According to r²SCAN, CuTa$_4$Ge (I422) has a states at the Fermi level of 0.51 per eV per atom.
At the DFT-LDA level, the neutral V$_{Ge}$ defect (site 6 of 7) in Ge$_{11}$Si (R3) (48-atom cell, Si-rich) (remark: doubtful: it includes the strain energy of another functional's geometry) shows a defect formation energy of 2.47 eV.
According to r²SCAN, the neutral V$_{Zn}$ defect in ZnSr$_2$O$_3$ (Pnma) (Zn-rich) has a unrelaxed formation energy of 5.81 eV.
At the r²SCAN level, ScNaGe2O6 pyroxene shows a field gradient Vzz (Na) of 1.18 ×10²¹ V/m², a field gradient's asymmetry (Na) of 0.22, a quadrupole coupling size (Na) of 2.96 MHz, a highest NQR line (Na) of 1.49 MHz, a field gradient Vzz (Sc) of -1.10 ×10²¹ V/m² and a field gradient's asymmetry (Sc) of 0.46.
At the GGA-PBEsol level, Al$_4$NiPtRu$_2$ (P4mm) shows a volume of 13.1 Å³ per atom.
According to r²SCAN, AuCsH$_4$ (C2/c) has a mean electron mass of 0.86 electron masses.
According to r²SCAN, RbC$_4$N$_5$ (P2$_1$/c) has a highest polar longitudinal frequency of 2302 cm-1.
According to r²SCAN, amorphous Zr54Ca46 (remark: a learned potential made the glass; the alloy has partly unmixed) has a density of 3.51 g/cm³.
According to r²SCAN, CaSr$_4$Si$_3$ (I4/mcm) has an interband ε2 (3 eV) of 11 and an interband ε2 (5 eV) of 5.3.
According to r²SCAN, Al$_5$PtSc (P4/mmm) (remark: metallic, and in good metals electrons carry most of the heat) has a bulk over shear modulus of 1.64, a longitudinal sound speed of 6.21 km/s, a transverse sound speed of 3.60 km/s, a mean sound speed of 4.00 km/s, a Debye temperature of 461 K and a minimum lattice thermal conductivity of 1.1 W/(m K).
At the HSE level, Al$_3$Ga$_4$As$_7$ (Imm2) shows a calculated widest gap near the Fermi level of 1.869 eV and a calculated gap between filled and empty levels of 1.869 eV.
At the r²SCAN+rVV10 level, AlHg$_2$KBr$_4$ (P1) shows an energy of formation of -1.07 eV per atom.
According to r²SCAN, FeSn2 (C2/m) has an elastic constant (C46) of -7.7 GPa.
According to r²SCAN, Sr$_2$BaO$_3$ (Immm) has a density of 5.38 g/cm³, an energy above competing phases of 25 meV/atom and a cohesive energy of 5.24 eV/atom.
According to Boltzmann equation in r²SCAN, RuGd$_2$LiO$_6$ (P2$_1$/c) (remark: without scattering by spins) has a ratio of the best direction's lattice thermal conductivity to the worst's at 300 K by the Boltzmann equation in r2SCAN of 1.11, a lattice thermal conductivity in its worst direction at 300 K by the Boltzmann equation in r2SCAN of 3.36 W/(m K) and a mean lattice thermal conductivity in r2SCAN at 300 K of 3.51 W/(m K).
At the r²SCAN level, GaMgYS$_4$ (Imma) shows an elastic constant (C11) of 131 GPa, an elastic constant (C12) of 42.8 GPa, an elastic constant (C13) of 54.4 GPa, an elastic constant (C22) of 130 GPa, an elastic constant (C23) of 60.8 GPa and an elastic constant (C33) of 112 GPa.